Simulation summary

## KNi3(PO4)(P2O7) (P2_1/c)
r2SCAN+U results
formation enthalpy: -2.17 eV/atom

## Ta7Pt (I4/mmm)
PET-MAD-S 1.6 (machine-learned potential) results
lowest optical phonon frequency at Γ (imaginary shown as negative): 99.28 1/cm

## monazite-type LaAsO4 (P2_1/c), at 600 K
r2SCAN meta-GGA results
phonon frequency below which 50% of the heat is carried for a grain size of 100 nm: 61 1/cm
phonon frequency below which 90% of the heat is carried for a grain size of 100 nm: 401 1/cm

## Ba4HfS6 (R-3c)
r2SCAN+rVV10 results
zz component of the Hf electric-field-gradient tensor in its principal axis system: -1.77 ×10²¹ V/m²
EFG asymmetry parameter η at the Hf site: 0.00
magnitude of the Hf quadrupole coupling constant: 145 MHz
highest ν_NQR(Hf): 31.0 MHz
zz component of the S electric-field-gradient tensor in its principal axis system: 1.82 ×10²¹ V/m²
EFG asymmetry parameter η at the S site: 0.98

## (0001) PmCd2F7 surface (P-1)
r2SCAN+rVV10 results
remark: 4f levels left out
surface ionization potential (IP): 8.40 eV

## MgHf2N3 (Pnma)
r2SCAN meta-GGA results
mean Mg Bader volume: 4.7 Å3
mean Hf Bader volume: 10.7 Å3
mean N Bader volume: 13.7 Å3

## Zr4Ir2N (Fd-3m)
r2SCAN meta-GGA results
interband ε_2 at 3 eV: 16
interband ε_2 at 5 eV: 11

## Ti6CuP2 (P-62m)
PET-MAD-S 1.6 (machine-learned potential) results
Voigt–Reuss–Hill shear modulus: 80.17 GPa
Young's modulus (Voigt–Reuss–Hill average): 203.5 GPa
C11: 264.5 GPa
C12: 93.16 GPa
C13: 106.9 GPa
C33: 190.8 GPa